DFT results

r2SCAN+U+rVV10 gives tetragonal Rb3Mn2Cl7 (I4/mmm, tetragonal) a maximum local magnetic moment of 4.44 μ_B, a saturation magnetisation μ_0M_s of 0.00 T and a ferromagnetic stabilization energy relative to the lowest competing magnetic order of -36 meV per magnetic atom. Measurements on it find an ordered moment of 4.2 μB (Sr3Ti2O7 type, for Mn, along c, grown from the melt, neutron diffraction). DFT-r2SCAN gives YZr5O12 (P1) a maximum local magnetic moment of 0.46 μ_B. DFT-r2SCAN predicts that monoclinic Y6CrGe (Pm, monoclinic) has a maximum local magnetic moment of 3.80 μ_B, a saturation magnetisation μ_0M_s of 0.10 T, an absolute DOS spin polarization at EF of 43 % and a ferromagnetic stabilization energy relative to the lowest competing magnetic order of 84 meV per magnetic atom. DFT-HSE06 predicts that monoclinic Ge2VO6 (C2/c, monoclinic) (remark: the magnetic order is undecided) has a maximum local magnetic moment of 0.77 μ_B, a saturation magnetisation μ_0M_s of 0.10 T and a ferromagnetic stabilization energy relative to the lowest competing magnetic order of 0.0 meV per magnetic atom. DFT-HSE06 predicts that monoclinic Na6Li2Co5MnW6O28 (Cm, monoclinic) (remark: the magnetic order is undecided) has a maximum local magnetic moment of 4.35 μ_B, a saturation magnetisation μ_0M_s of 0.04 T and a ferromagnetic stabilization energy relative to the lowest competing magnetic order of -31 meV per magnetic atom. DFT-r2SCAN predicts that cubic ReNi7 (Fm-3m, cubic) has a maximum local magnetic moment of 0.95 μ_B, a saturation magnetisation μ_0M_s of 0.50 T, an absolute DOS spin polarization at EF of 14 % and a ferromagnetic stabilization energy relative to the lowest competing magnetic order of 41 meV per magnetic atom. r2SCAN+U gives orthorhombic GdBiCr2O8 (Imm2, orthorhombic) a maximum local magnetic moment of 6.87 μ_B, a saturation magnetisation μ_0M_s of 0.35 T and a ferromagnetic stabilization energy relative to the lowest competing magnetic order of -2 meV per magnetic atom. DFT-r2SCAN predicts that monoclinic V7W2Mo2 (C2/m, monoclinic) has a maximum local magnetic moment of 0.82 μ_B, a saturation magnetisation μ_0M_s of 0.12 T, an absolute DOS spin polarization at EF of 25 % and a ferromagnetic stabilization energy relative to the lowest competing magnetic order of 10 meV per magnetic atom. DFT-r2SCAN gives B19 TiPd (Pmma) (remark: the magnetic order is undecided) a maximum local magnetic moment of 0.70 μ_B, a saturation magnetisation μ_0M_s of 0.00 T, an absolute DOS spin polarization at EF of 0.00 % and a ferromagnetic stabilization energy relative to the lowest competing magnetic order of -2 meV per magnetic atom. r2SCAN+rVV10 predicts that monoclinic Ru2SiO7 (P21, monoclinic) has a maximum local magnetic moment of 1.10 μ_B and a saturation magnetisation μ_0M_s of 0.00 T. r2SCAN+rVV10 gives monoclinic Mg3Hg12RuSe16 (Cm, monoclinic) a maximum local magnetic moment of 1.36 μ_B, a saturation magnetisation μ_0M_s of 0.00 T and an absolute DOS spin polarization at EF of 0.00 %. DFT-r2SCAN gives MnFe3B5 (Cmcm) a maximum local magnetic moment of 2.40 μ_B, a saturation magnetisation μ_0M_s of 0.00 T, an absolute DOS spin polarization at EF of 0.00 % and a ferromagnetic stabilization energy relative to the lowest competing magnetic order of -5 meV per magnetic atom. DFT-r2SCAN predicts that orthorhombic VCoSi (Pnma, orthorhombic) has a maximum local magnetic moment of 1.05 μ_B, a saturation magnetisation μ_0M_s of 0.00 T and a ferromagnetic stabilization energy relative to the lowest competing magnetic order of -29 meV per magnetic atom. r2SCAN+U predicts that MgNiCo3O8 (R-3m) (remark: the magnetic order is undecided) has a maximum local magnetic moment of 1.66 μ_B, a saturation magnetisation μ_0M_s of 0.09 T and a ferromagnetic stabilization energy relative to the lowest competing magnetic order of -28 meV per magnetic atom. DFT-r2SCAN predicts that ZrFe3 (P63/mmc) has a maximum local magnetic moment of 2.57 μ_B, a saturation magnetisation μ_0M_s of 1.32 T and an absolute DOS spin polarization at EF of 68 %. DFT-r2SCAN gives trigonal Eu3Cu2Se4 (P-3m1, trigonal) (remark: the magnetic order is undecided) a maximum local magnetic moment of 6.86 μ_B, a saturation magnetisation μ_0M_s of 1.12 T, an absolute DOS spin polarization at EF of 100 % and a ferromagnetic stabilization energy relative to the lowest competing magnetic order of 0.0 meV per magnetic atom. DFT-r2SCAN predicts that hexagonal ZrMn2 (P63/mmc, hexagonal) has a maximum local magnetic moment of 3.40 μ_B, a saturation magnetisation μ_0M_s of 0.00 T, an absolute DOS spin polarization at EF of 0.00 % and a ferromagnetic stabilization energy relative to the lowest competing magnetic order of -150 meV per magnetic atom. DFT-r2SCAN gives NdRu2O5 (Cmcm) (remark: 4f moments left out; the magnetic order is undecided) a maximum local magnetic moment of 0.88 μ_B, a saturation magnetisation μ_0M_s of 0.36 T, an absolute DOS spin polarization at EF of 100 % and a ferromagnetic stabilization energy relative to the lowest competing magnetic order of 0.0 meV per magnetic atom. DFT-r2SCAN predicts that Al2HfN3 (P3m1) (remark: the magnetic order is undecided) has a maximum local magnetic moment of 0.06 μ_B, a saturation magnetisation μ_0M_s of 0.01 T and an absolute DOS spin polarization at EF of 16 %. r2SCAN+rVV10 predicts that PtV2Te3 (Cm) has a maximum local magnetic moment of 2.49 μ_B, a saturation magnetisation μ_0M_s of 0.00 T, an absolute DOS spin polarization at EF of 0.00 % and a ferromagnetic stabilization energy relative to the lowest competing magnetic order of -147 meV per magnetic atom. DFT-r2SCAN gives monoclinic GdBiO3 (Cc, monoclinic) (remark: the magnetic order is undecided) a maximum local magnetic moment of 6.88 μ_B, a saturation magnetisation μ_0M_s of 0.34 T and a ferromagnetic stabilization energy relative to the lowest competing magnetic order of -2 meV per magnetic atom. DFT-r2SCAN gives trigonal Au3Ti6N4 (P3m1, trigonal) (remark: the magnetic order is undecided) a maximum local magnetic moment of 0.63 μ_B, a saturation magnetisation μ_0M_s of 0.00 T, an absolute DOS spin polarization at EF of 0.00 % and a ferromagnetic stabilization energy relative to the lowest competing magnetic order of -1 meV per magnetic atom. DFT-r2SCAN predicts that hexagonal ThFeRu2B2 (P-6m2, hexagonal) has a maximum local magnetic moment of 2.95 μ_B, a saturation magnetisation μ_0M_s of 0.02 T, an absolute DOS spin polarization at EF of 1 % and a ferromagnetic stabilization energy relative to the lowest competing magnetic order of -8 meV per magnetic atom. r2SCAN+rVV10 gives Ce4Ge2Bi (I-42d) a maximum local magnetic moment of 1.08 μ_B, a saturation magnetisation μ_0M_s of 0.28 T, an absolute DOS spin polarization at EF of 97 % and a ferromagnetic stabilization energy relative to the lowest competing magnetic order of 13 meV per magnetic atom. r2SCAN+U gives tetragonal CoSnTa2O8 (P-421m, tetragonal) a maximum local magnetic moment of 2.62 μ_B, a saturation magnetisation μ_0M_s of 0.00 T and a ferromagnetic stabilization energy relative to the lowest competing magnetic order of -3 meV per magnetic atom. DFT-HSE06 predicts that triclinic Ba7AgCu8Si16O48 (P1, triclinic) (remark: the magnetic order is undecided) has a maximum local magnetic moment of 0.74 μ_B and a saturation magnetisation μ_0M_s of 0.01 T. DFT-r2SCAN gives hexagonal ZrCoIn (P-62m, hexagonal) (remark: the magnetic order is undecided) a maximum local magnetic moment of 1.36 μ_B, a saturation magnetisation μ_0M_s of 0.08 T, an absolute DOS spin polarization at EF of 11 % and a ferromagnetic stabilization energy relative to the lowest competing magnetic order of -61 meV per magnetic atom. r2SCAN+U+rVV10 predicts that orthorhombic ZnMnCl4 (Cmcm, orthorhombic) has a maximum local magnetic moment of 4.46 μ_B, a saturation magnetisation μ_0M_s of 0.00 T and a ferromagnetic stabilization energy relative to the lowest competing magnetic order of -2 meV per magnetic atom. r2SCAN+U gives Cu2ZnNiO5 (P2/m) (remark: the magnetic order is undecided) a maximum local magnetic moment of 1.62 μ_B, a saturation magnetisation μ_0M_s of 0.00 T, an absolute DOS spin polarization at EF of 0.00 % and a ferromagnetic stabilization energy relative to the lowest competing magnetic order of -41 meV per magnetic atom. r2SCAN+rVV10 predicts that orthorhombic Ni2GeS4 (Pnma, orthorhombic) has a maximum local magnetic moment of 1.37 μ_B, a saturation magnetisation μ_0M_s of 0.00 T and a ferromagnetic stabilization energy relative to the lowest competing magnetic order of -68.2 meV per magnetic atom. DFT-r2SCAN gives tetragonal CaCe2ThN4 (I4/mmm, tetragonal) (remark: the magnetic order is undecided) a maximum local magnetic moment of 0.70 μ_B, a saturation magnetisation μ_0M_s of 0.15 T, an absolute DOS spin polarization at EF of 77 % and a ferromagnetic stabilization energy relative to the lowest competing magnetic order of 3 meV per magnetic atom. DFT-r2SCAN gives cubic Ga2TcCl6 (Fm-3m, cubic) a maximum local magnetic moment of 2.02 μ_B, a saturation magnetisation μ_0M_s of 0.00 T and a ferromagnetic stabilization energy relative to the lowest competing magnetic order of -15 meV per magnetic atom.